1. ordered Na0.25Li0.75I in P3m1: r²SCAN+rVV10 hydrostatic piezoelectric charge coefficient 4.0 pC/N, minimum principal converse piezoelectric coefficient d with the field along the polar axis -7.0 pC/N, largest shear component of the piezoelectric tensor dij 39.2 pC/N, maximum thickness-shear electromechanical coupling coefficient k² 10.6 %